Sc₂H₂Br₃Cl [P3m1] by r²SCAN+rVV10 -> conduction-band effective mass parallel to the ab plane 3.7 m_0, electron effective mass along c 1.8 m_0
Rb₃SrCd₂Cl₉ [P3̄m1] by r²SCAN+rVV10 -> conduction-band effective mass parallel to the ab plane 0.35 m_0, electron effective mass along c 0.54 m_0
Ba₃TiMoO₈ [R3m] by r2SCAN meta-GGA -> conduction-band effective mass parallel to the ab plane 9.2 m_0, electron effective mass along c 6.5 m_0
TbZn₂PN₄ [I4̄2m] by r2SCAN meta-GGA -> conduction-band effective mass parallel to the ab plane 0.31 m_0, electron effective mass along c 0.36 m_0
SrHfF₆ [P2₁/c] by r2SCAN meta-GGA -> electron effective mass m* along a direction tilted 14° from the reciprocal axis a* 1.2 m_0, me*[010] 1.3 m_0, me* (14° from [001]) 1.4 m_0
PbMg₃Cl₈ [R3̄m] by r²SCAN+rVV10 -> conduction-band effective mass parallel to the ab plane 0.59 m_0, electron effective mass along c 9.9 m_0
SrCa₂Se₃ [Immm] by r²SCAN+rVV10 -> electron effective mass along a 0.39 m_0, me*[010] 0.40 m_0, electron effective mass along c 0.40 m_0
bodieite (Bi₂(SO₄)(TeO₃)₂) by r2SCAN meta-GGA -> me* (15° from [001]) 1.0 m_0, electron effective mass m* along a direction tilted 15° from the reciprocal axis a* 2.8 m_0, me*[010] 7.1 m_0